| compound | symmetry | system | theory | result | experiment |
|---|---|---|---|---|---|
| Na$_{2}$PbMgF$_{6}$ | R3 | - | r²SCAN | E above hull 58 meV per atom; cohesive energy per atom 4.25 eV per atom; volumetric mass density 4.62 g/cm³; spin-orbit-corrected formation energy per atom -3.019 eV per atom | - |
| YPt$_{4}$Cu | F$\bar{4}$3m | - | r²SCAN | imaginary part of the interband dielectric function at 0.5 eV 40; imaginary part of the interband dielectric function at 0.75 eV 41; imaginary part of the interband dielectric function at 1 eV 44; imaginary part of the interband dielectric function at 1.25 eV 40; imaginary part of the interband dielectric function at 1.5 eV 25; imaginary part of the interband dielectric function at 2 eV 24 | - |
| Ba$_{2}$Ag$_{7}$In | P$\bar{4}$m2 | - | r²SCAN | ħω_p 4.24 eV; r.m.s. Fermi speed 6.97 ×10⁵ m/s; λ × ρ$_{0}$ 20.0 ×10⁻¹⁶ Ω m²; minimum plasma energy ħω_p 3.62 eV; maximum plasma energy ħω_p 4.51 eV; ρ$_{0λ}$ along the best axis 17.6 ×10⁻¹⁶ Ω m² | - |
| Lu$_{3}$Pd$_{5}$ | Cmcm | - | r²SCAN | average Bader charge of Lu 1.67 e; average Bader charge of Pd -1.00 e | - |
| CrZrSbO$_{6}$ | P4$_{2}$nm | at 600 K | r²SCAN+U | lattice thermal conductivity (k$_{L}$) 7.7 W/m·K; k$_{L}$ (no isotope scattering) 7.8 W/m·K; phonon thermal conductivity for a grain size of 100 nm 5.5 W/m·K; thermal diffusivity of the lattice 2.4 mm²/s; volumetric specific heat at constant volume 3.29 MJ/(m³ K); anharmonic phonon linewidth as a percentage of phonon frequency (weighted by heat capacity) 2.4 | - |
| KNaPt(CN)$_{4}$·3H$_{2}$O | Cc | - | r²SCAN+rVV10 | DOS effective mass m$_{d}$* of the conduction band 1.9 m_0; effective density of states in the conduction band at room temperature 6.6e+19 cm^-3; splitting between the lowest and second-lowest conduction bands 2.70 eV; hole eff. mass 0.36 m_0; effective hole mass for density of states calculations 3.7 m_0; effective density of states in the valence band at room temperature 1.8e+20 cm^-3 | - |
| Sr$_{2}$MnSnO$_{6}$ | P4/mmm | - | r²SCAN+U | C$_{11}$ 334 GPa; C$_{12}$ 94.7 GPa; C$_{13}$ 93.3 GPa; C$_{33}$ 327 GPa; C$_{44}$ 104 GPa; C$_{66}$ 107 GPa | - |
| fluorite ZrO$_{2}$ | - | - | r²SCAN | bulk elastic modulus 257 GPa | ZrO2 (cubic, Fm-3m): bulk modulus 239 GPa (film, nanostructure, nanocrystalline, 5-10 nm grains, stabilizer-free, derived from indentation, nanoindentation) |